PaK2F7 (space group C2/c, no. 15) by r2SCAN shifted to the HSE06 gap -> long-wavelength limit of the optical refractive index n_∞ 1.55, high-frequency dielectric constant ε_∞ 2.39, real refractive index (589 nm) 1.56, Δn (long-wavelength limit) 0.038, Δn(589 nm) 0.040, constringence 56
TaAlBa2O6 (space group R-3m, no. 166), at 300 K by DFT-r2SCAN -> median mean free path of heat-carrying phonons 41 nm, median group velocity of heat-carrying phonons 2.7 km s⁻¹, κ-weighted median phonon relaxation time 14 ps
Nb2Bi4O11 (space group P-1, no. 2), p-type carriers by HSE06 with spin–orbit coupling (remark: The holes are so heavy that they may hop rather than move in bands, which the calculation assumes) -> absolute Seebeck coefficient S(T = 300 K) at doping level N = 1e+18 cm⁻³ 712 uV/K, absolute Seebeck coefficient S(T = 300 K) at doping level N = 1e+19 cm⁻³ 514 uV/K, absolute Seebeck coefficient S(T = 300 K) at doping level N = 1e+20 cm⁻³ 315 uV/K, absolute Seebeck coefficient S(T = 300 K) at doping level N = 1e+21 cm⁻³ 113 uV/K
Ga4PtIrY2 (space group Amm2, no. 38) by DFT-r2SCAN -> V/N 18.3 A^3/atom
SnMg2SiP4 (space group I-4, no. 82), Pr at the Mg position, site 2c at 0 0.5 0.25 by DFT-HSE06 (remark: 4f levels left out) -> (+/0) defect level above the top of the valence band 2.12 eV, (+/0) defect level below the bottom of the conduction band 0.22 eV, (0/-) defect level above the top of the valence band 2.16 eV, (0/-) defect level below the bottom of the conduction band 0.18 eV
In5As3Se3 (space group Cm, no. 8), (13-3) facet by r2SCAN+rVV10 -> specific surface energy 0.69 J/m²
CdAg2GeTe2Se2 (space group C2, no. 5), (100) facet, outermost layer a half layer of Ag, subsurface Te by r2SCAN+rVV10 -> change in distance of the outermost Ag atoms from the slab midplane on relaxation -1.25 angstrom
IrO2 on CdSe(0001) by r2SCAN with HSE06 band edges (remark: this method failed a lab check: a barrier's change between two contacts on one III–V crystal; this method failed a lab check: a barrier's change between two nitrides or other such compounds on Si or Ge) -> barrier height Φ_Bn 0.17 eV, barrier height Φ_Bp 1.24 eV